Computed values

r²SCAN with spin–orbit coupling run on trigonal CaF9K3Zn2 [#164] finished: SOC-induced valence-band spin splitting = 0.00 meV, spin-splitting parameter α of the valence band = 0.00 eV Å, CB spin splitting = 0.00 meV, spin-splitting coefficient αCB = 0.00 eV Å
r²SCAN run on Sc2CuGa3 [P3m1] finished: lattice constant a = 4.216 angstrom, lattice parameter c = 6.697 angstrom, D_calc = 5.841 g/cm^3, nearest-neighbor distance averaged over all atoms = 2.597 angstrom
r²SCAN run on orthorhombic B4Ir2La2Rh3 [#69] finished: 5d-projected electron count per La site in the occupied bands = 2.0, lanthanum 5d band centre (filled states only, Fermi level at zero) = -3.41 eV, 4f-projected electron count per La site in the occupied bands = 0.2, lanthanum 4f band centre (filled states only, Fermi level at zero) = -2.52 eV, 4d-projected electron count per Rh site in the occupied bands = 8.1, rhodium 4d band centre (filled states only, Fermi level at zero) = -3.91 eV
r²SCAN run on cubic BaIrP [#198] finished: bare intraband plasma frequency ħω_p = 2.38 eV, lowest plasmon energy = 12.73 eV, solar absorptance of an opaque sample = 55 %, T_lum (film thickness 10 nm) = 27 %, average interband dielectric loss factor ε″ over the 800–2500 nm band = 18
r²SCAN+U run on orthorhombic O5UV [#57] finished: phonon free energy at 50 K = 66 meV/atom, phonon free energy at 100 K = 64 meV/atom, phonon free energy at 200 K = 55 meV/atom, phonon free energy at 298 K = 37 meV/atom, phonon free energy at 600 K = -52 meV/atom, phonon free energy at 1000 K = -226 meV/atom
HSE06 with spin–orbit coupling run on RbBF4 [Pnma], electrons finished: 600 K Seebeck coefficient when doped to 1e+18 carriers per cubic centimeter = -510 uV/K, 600 K Seebeck coefficient when doped to 1e+19 carriers per cubic centimeter = -314 uV/K, 600 K Seebeck coefficient when doped to 1e+20 carriers per cubic centimeter = -136 uV/K
r²SCAN run on orthorhombic InPd2Sr [#51] finished: longest Pd bond length in the first coordination shell = 3.441 angstrom
r²SCAN+rVV10 run on trigonal Br7ClPu3 [#156] finished: m(Pu) = 5.02 μ_B
r²SCAN+rVV10 run on hexagonal AlSe (aluminum monoselenide) [#186], at a temperature of 300 K finished: 3rd-order/2nd-order force ratio in percent for thermal displacements with classical statistics = 17, % of heat-carrying phonon scattering from 4ph processes = 13, off-diagonal contribution to lattice thermal conductivity in percent = 0.00
r²SCAN+rVV10 run on tetragonal SnO2(110)/tetragonal Ga2AsP(100) [zincblende (110)] interface finished: work of separation = 1.47 J m⁻², shortest film–substrate distance = 1.67 angstrom, interface dipole Δ = 0.959 eV
r²SCAN shifted to the HSE06 gap run on monoclinic AgLiN2O6 [#15] finished: direct-transition absorption onset at α = 1 × 10⁴ cm⁻¹ = 3.94 eV, calculated absorption edge offset above Eg = 0.39 eV, direct-transition absorption onset at α = 10 × 10⁴ cm⁻¹ = 4.35 eV, coefficient of direct absorption for 589 nm light = 0.00 per μm, ideal solar cell efficiency for a 0.5 μm thick absorber with direct absorption only = 0.1 %
r²SCAN+DMFT at 600 K with J = 1 eV and a fixed double counting run on Hf3MnN [Cmcm], j: 1.0, double counting: fixed, kelvin: 600 finished: magnetic-ion character at the poorer band edge in DMFT, set to 0 if gapless or if a wide band determines the gap = 0.00 %